* Cu9HoMg2 in P63/mmc: r²SCAN holmium 5d density of states at the Fermi energy per eV per holmium atom 0.91, copper 3d density of states at the Fermi energy per eV per copper atom 0.10
* H5La2Rh2 in Imma: r²SCAN lanthanum 5d density of states at the Fermi energy per eV per lanthanum atom 0.71, lanthanum 4f density of states at the Fermi energy per eV per lanthanum atom 0.074, rhodium 4d density of states at the Fermi energy per eV per rhodium atom 0.51, hydrogen 1s density of states at the Fermi energy per eV per hydrogen atom 0.046
* LaBiSb2 in P4/mmm: r2SCAN+rVV10 average Bader charge of La 1.49 e, average Bader charge of Bi -0.16 e, average Bader charge of Sb -0.67 e
* K2LiO4V in C2/m: r²SCAN mean on-site force constant Φii of K 42 N/m, mean on-site force constant Φii of Li 75 N/m, mean on-site force constant Φii of V 834 N/m, mean on-site force constant Φii of O 225 N/m
* Al6PdZn2 in Immm: r²SCAN Re εr at 633 nm wavelength 11, absorptive part ε2 of the complex permittivity for 633 nm light 15
* CoGa2Sc5 in Pbam: r²SCAN cobalt electric field gradient (Vzz) 3.13 ×10²¹ V/m², EFG asymmetry parameter η at the Co site 0.87, magnitude of e²qQ/h at the Co site 31.8 MHz, maximum cobalt nuclear quadrupole resonance (NQR) frequency 6.26 MHz, gallium electric field gradient (Vzz) 6.86 ×10²¹ V/m², EFG asymmetry parameter η at the Ga site 0.03
* CoIrNb in P63/mmc, +3.6% uniaxial strain parallel to [11-20]: HSE06 lowest Γ-point phonon frequency excluding acoustic modes (imaginary reported as negative) 92.24 cm^-1
* MgCdZn2Te4 in Amm2: PET-MAD-S 1.6 (machine-learned potential) volume 31.3 Å3/atom